Formula  Symmetry  Functional  Remark  Result
hexagonal yttrium chloride (YCl₃)  P6₃/m, hexagonal  vdW-DF-cx  -  unit-cell volume (Z = 2) 184.4 Å³
orthorhombic CNbSiW  Pmm2, orthorhombic  r2SCAN meta-GGA  -  volume of the conventional unit cell 54.44 Å³; number of atoms in the cell 4
Li2IrOsO6  R-3  DFT (PBE)  -  volume of the unit cell (hexagonal axes, 30 atoms) 301.7 Å³
tetragonal PSiTe₂Zr₂  P4̄m2, tetragonal  HSE06+D3(BJ)  -  volume of the unit cell 123.5 Å³; number of atoms in the cell 6
monoclinic gallium aluminum telluride (GaAlTe₃)  Cc, monoclinic  r2SCAN meta-GGA  -  unit-cell volume (Z = 4) 648.2 Å³
trigonal scandium yttrium nitride (Sc₂YN₃)  P3̄m1, trigonal  DFT-LDA  -  volume of the conventional unit cell 71.29 Å³; number of formula units Z 1; volume per atom 11.88 Å³
hexagonal intermetallic BaCu₂Al  P6₃/mmc, hexagonal  r2SCAN meta-GGA  -  cell volume V 183.7 Å³; number of atoms in the cell 8; volume per atom 22.96 Å³
AgBr  Cmcm  r2SCAN meta-GGA  -  cell volume V 185.7 Å³; number of formula units Z 4
monoclinic ordered Sr₀.₇₅Ca₀.₂₅O₃  C2, monoclinic  HSE06 hybrid DFT  -  unit cell volume 446.1 Å³; number of atoms in the cell 32; volume per atom 13.94 Å³
rhombohedral CMnN₂  R3̄m, rhombohedral  HSE06 hybrid DFT  -  volume of the conventional unit cell (hexagonal axes, 12 atoms) 140.0 Å³
tetragonal intermetallic TaTiV₂Pd₁₂  I4/mmm, tetragonal  DFT (PBEsol)  -  unit cell volume (32 atoms) 463.3 Å³
ScZn2SbS5O  P1  r2SCAN meta-GGA  -  unit cell volume (10 atoms) 187.0 Å³; volume per atom 18.70 Å³
hP12-WB2  P63/mmc  OFR2  -  volume of the conventional unit cell (Z = 4) 109.7 Å³
monoclinic Ba₃O₂Si  Pm, monoclinic  r2SCAN meta-GGA  -  volume of the conventional unit cell 616.6 Å³; number of atoms in the cell 24
tetragonal titanium indium germanide (TiIn₂Ge)  P4/nmm, tetragonal  r2SCAN meta-GGA  -  cell volume (Z = 2) 176.5 Å³
C₂SnTi₃ MAX phase  P6₃/mmc, hexagonal  r2SCAN meta-GGA  -  unit cell volume 159.2 Å³; number of atoms in the cell 12
tetragonal As₂In₃P  I4̄m2, tetragonal  DFT (PBEsol)  -  unit cell volume 325.4 Å³; number of atoms in the cell 12
rhombohedral CdS₃Te₂Zn₄  R3m, rhombohedral  PBE+D3(BJ)  -  cell volume (hexagonal axes) 725.7 Å³; number of formula units Z 3
orthorhombic AuLaSSrTe₂  Cmcm, orthorhombic  r²SCAN+rVV10  -  conventional cell volume (Z = 4) 692.1 Å³; volume per atom 28.84 Å³
PdAgO2  C2/m  DFT (PBEsol)  -  cell volume 214.5 Å³; number of atoms in the cell 16; volume per atom 13.40 Å³
monoclinic Ge₅P₆Se₁₈Sr  Pc, monoclinic  r²SCAN+rVV10  -  volume of the unit cell 1532 Å³; number of atoms in the cell 60
rhombohedral silver niobium sulfide (AgNbS₃)  R3c, rhombohedral  MACE-MPA-0 (machine-learned potential)  -  cell volume V (hexagonal axes) 625.0 Å³; number of atoms in the cell 30; volume per atom 20.83 Å³
tetragonal Br₄Cu₅F  I4/mmm, tetragonal  r2SCAN meta-GGA  -  volume of the unit cell (Z = 2) 377.5 Å³
LaPtAsO6  P312  r2SCAN meta-GGA  -  unit-cell volume (9 atoms) 116.7 Å³
cubic intermetallic Sc₃Al  Pm3̄m, cubic  SevenNet-0 (machine-learned potential)  -  unit cell volume (4 atoms) 86.65 Å³
monoclinic tin gallium sulfide (SnGa₄S₇)  Pc, monoclinic  MACE-MPA-0+D3(BJ) (machine-learned potential)  -  cell volume V 558.8 Å³; number of formula units Z 2
rhombohedral lanthanum gallium selenide (LaGaSe₃)  R3c, rhombohedral  PET-OMAD-S (machine-learned potential)  doubtful: it relaxed to a cell whose proportions differ from the given one's by over 8%  unit cell volume (hexagonal axes) 838.7 Å³; number of atoms in the cell 30
fluorite-type Cl₂Sr  -  RPBE  -  cell volume 370.7 Å³; number of atoms in the cell 12
monoclinic Nb₂O₁₅Pb₂Se₄  C2/c, monoclinic  vdW-DF-cx  -  conventional cell volume 1430 Å³; number of atoms in the cell 92
wurtzite CdSe  P6₃mc, hexagonal  DFT-LDA  -  unit-cell volume (Z = 2) 108.0 Å³; volume per atom 26.99 Å³
polar orthorhombic HfO₂  Pca2₁, orthorhombic  BLYP  -  volume of the unit cell 141.1 Å³; number of formula units Z 4; volume per atom 11.76 Å³
Ca2HfTiO6  P21/c  PBE0  -  cell volume V 237.8 Å³; number of formula units Z 2; volume per atom 11.89 Å³